First-principles data

TcAl<sub>4</sub> (space group No. 8), (041) slab; DFT (r2SCAN); surface energy σ 1.5 J m-2
LaFeGe<sub>3</sub> (space group No. 107); DFT (r2SCAN); La 5d partial density of states at the Fermi level per eV per La atom 0.22; La 4f partial density of states at the Fermi level per eV per La atom 0.074; Fe 3d partial density of states at the Fermi level per eV per Fe atom 0.56; Ge 4s partial density of states at the Fermi level per eV per Ge atom 0.037; Ge 4p partial density of states at the Fermi level per eV per Ge atom 0.19
Nb<sub>3</sub>SI<sub>7</sub> (space group No. 14); r2SCAN+rVV10; S-site V<sub>zz</sub> -4.82 ×10²¹ V/m²; η<sub>Q</sub>(S) 0.10; magnitude of C<sub>Q</sub>(S) 8.08 MHz; max. NQR freq. (S) 4.05 MHz
C19H13BrO3S (space group P-1), self-trapped electron; r2SCAN+rVV10; E<sub>ST</sub> 0.21 eV; E<sub>c</sub> − E<sub>t</sub> 0.53 eV; distortion energy E<sub>dist</sub> 0.32 eV; barrier height for site-to-site hopping 0.12 eV
Rb<sub>2</sub>TiF<sub>6</sub> (space group No. 225), cell parameters taken from Cs<sub>2</sub>TiF<sub>6</sub>; HSE06+BSE; binding energy of the first direct exciton 4.297 eV; energy of the lowest optically active exciton 3.525 eV; R(589 nm) 3.833 %; RI at 589 nm 1.487
CsCeNiS<sub>3</sub> (space group No. 63); r2SCAN+rVV10; ΔH<sub>f</sub> -1.6 eV per atom
Al<sub>5</sub>P<sub>2</sub>As<sub>2</sub>Sb (space group No. 44), pressurized to 2 GPa; DFT (r2SCAN); largest P–ligand distance in the first coordination shell 2.386 angstrom; relative volume change -2.448 %
K<sub>3</sub>Tb(PO<sub>4</sub>)<sub>2</sub> (space group No. 11), at T = 300 K; DFT (r2SCAN); lattice thermal conductivity (κ<sub>l</sub>) along [100] 1.0 W m-1 K-1; lattice thermal conductivity κ<sub>l</sub> in the c direction 1.4 W m-1 K-1
Cr<sub>3</sub>RuRh<sub>2</sub> (space group No. 123); DFT (r2SCAN); optical absorption per unit volume of a small spherical particle in water between 400 and 700 nm 11 μm²/μm³; optical absorption per unit volume of a small spherical particle in water between 700 and 1350 nm 2.7 μm²/μm³
K2Ca(TeO3)2 (space group R-3m); DFT (r2SCAN); magnitude of C<sub>Q</sub>(O) 6.37 MHz; max. NQR freq. (O) 1.90 MHz
SnFe<sub>3</sub> (space group No. 221); hybrid DFT (HSE06); electronic DOS in a window of about ±0.2 eV centered on the Fermi energy 0.273 states/eV per atom; degree of spin polarisation around E<sub>F</sub> -19.13 %; largest on-site spin moment 3.008 μ_B; vs measured: SnFe3 (D0_19, P63/mmc): ordered moment 2.27 μB (for Fe, 77 K)
Mg<sub>2</sub>NbPd<sub>3</sub>Sb<sub>3</sub> (space group No. 9); DFT (r2SCAN); VB1–VB2 splitting 0.03 eV
Ti<sub>2</sub>Rh<sub>6</sub>B (space group No. 225); DFT (r2SCAN); atomic volume 13 Å³/atom
RuPd3As2 (space group Ibam); DFT (r2SCAN); L* 77; color coordinate a* 1; b* (CIELAB color) 3; chroma C* 4
CuSc<sub>2</sub>B<sub>4</sub>O<sub>10</sub> (space group No. 14); r2SCAN and HSE06; ω<sub>LO</sub>,max 1306 cm^-1
CaSb<sub>6</sub>O<sub>4</sub>(PO<sub>4</sub>)<sub>4</sub> (space group No. 2); DFT (r2SCAN); G-modulus 28 GPa; Young's modulus 69 GPa